DFT results

With r²SCAN, we obtain for Sm3Au3Bi4 in I-43d a cell volume of 1060 Å³ and a number of atoms in the cell of 40.

Calculations on SnCd2GeP2As2 in C2 with r²SCAN yield a cell volume (16 atoms) of 405.3 Å³.

Calculations on AlGa3In2Sb5As in Cm with r²SCAN yield a cell volume of 717.0 Å³ and a number of atoms in the cell of 24.

Calculations on Ni5La2H8 in P321 with GGA-PBEsol yield a cell volume of 148.0 Å³, a number of atoms in the cell of 15 and a volume per atom of 9.870 Å³.

Calculations on PtTiSe4 in P-3m1 with rev-vdW-DF2 yield a cell volume of 129.0 Å³ and a number of formula units Z of 1.

Calculations on Cd4CaTe5 in P3m1 with GGA-PBEsol yield a cell volume (20 atoms) of 715.4 Å³ and a volume per atom of 35.77 Å³.

With r²SCAN+U, we obtain for CaLaFeWO6 in P1 a cell volume of 249.8 Å³ and a number of atoms in the cell of 20.

Calculations on Ti3ZnGa3Al3 in Amm2 with r²SCAN yield a cell volume of 304.8 Å³ and a number of formula units Z of 2.